Computed values

Hf2FeP in P2_1/m, no. 11 by DFT (r2SCAN) -> bulk modulus B 155 GPa
Hf4NbC5 in R-3m, no. 166 by DFT (r2SCAN) (remark: sensitive to the supercell) -> average energy of a set of vacancies 3.23 eV